Calculated properties

Q: What does DFT (r2SCAN) give for ScInO3 (P63/mmc) (temp. 300 K)?
A: The median mean free path of heat carriers is 22 nm, the median speed of heat-carrying phonons is 3.4 km/s and the median phonon scattering time for heat-carrying modes is 5.7 ps.

Task: estimate the DFT (r2SCAN) result for La2Cu2O5 (C2/m) (temp. 300 K).
Answer: median mean free path of heat carriers 30 nm, median speed of heat-carrying phonons 2.8 km/s and median phonon scattering time for heat-carrying modes 9.4 ps

Task: estimate the r2SCAN+U result for SrNi2(PO4)2 (P-1) (temp. 300 K).
Answer: median mean free path of heat carriers 24 nm, median speed of heat-carrying phonons 3.1 km/s and median phonon scattering time for heat-carrying modes 6.4 ps

Task: estimate the r2SCAN+rVV10 result for BaAu2SnSe4 (I222) (temp. 300 K).
Answer: median mean free path of heat carriers 11 nm, median speed of heat-carrying phonons 1.0 km/s and median phonon scattering time for heat-carrying modes 11 ps

Q: What does DFT (r2SCAN) give for tetragonal Nb5Ge3 (temp. 600 K)?
A: The median mean free path of heat carriers is 13 nm, the median speed of heat-carrying phonons is 2.9 km/s and the median phonon scattering time for heat-carrying modes is 5.0 ps.

Q: What does DFT (r2SCAN) give for Sr3BN3 (P4/mmm) (temp. 300 K)?
A: The median mean free path of heat carriers is 16 nm, the median speed of heat-carrying phonons is 2.7 km/s and the median phonon scattering time for heat-carrying modes is 6.1 ps.

Task: estimate the r2SCAN+U+rVV10 result for MnHfBr6 (P-31c) (temp. 300 K).
Answer: median mean free path of heat carriers 17 nm, median speed of heat-carrying phonons 1.4 km/s and median phonon scattering time for heat-carrying modes 10 ps

Q: What does r2SCAN+rVV10 give for β-HfNI (temp. 600 K)?
A: The median mean free path of heat carriers is 23 nm, the median speed of heat-carrying phonons is 2.3 km/s and the median phonon scattering time for heat-carrying modes is 9.3 ps.

Task: estimate the r2SCAN+rVV10 result for B2S2O9 (C2) (temp. 300 K).
Answer: median mean free path of heat carriers 20 nm, median speed of heat-carrying phonons 3.4 km/s and median phonon scattering time for heat-carrying modes 5.6 ps

Q: What does DFT (r2SCAN) give for Li3LaBi2 (P-3m1) (temp. 600 K)?
A: The median mean free path of heat carriers is 18 nm, the median speed of heat-carrying phonons is 1.8 km/s and the median phonon scattering time for heat-carrying modes is 9.3 ps.

Q: What does r2SCAN+rVV10 give for Ca4Te2SeS (P2/m) (temp. 300 K)?
A: The median mean free path of heat carriers is 68 nm, the median speed of heat-carrying phonons is 2.4 km/s and the median phonon scattering time for heat-carrying modes is 26 ps.

Task: estimate the DFT (r2SCAN) result for Ca2YNbO6 (P21/c) (temp. 300 K).
Answer: median mean free path of heat carriers 15 nm, median speed of heat-carrying phonons 3.5 km/s and median phonon scattering time for heat-carrying modes 3.9 ps